{"formula": "ZrRbS₂", "sg": "#194", "xc": "r²SCAN, from the Fermi surface", "mean intraband plasma frequency [eV]": 3.54}
{"formula": "Ti2NbAu", "sg": "P42/mmc", "xc": "r²SCAN+rVV10, from the Fermi surface", "mean intraband plasma frequency [eV]": 3.12}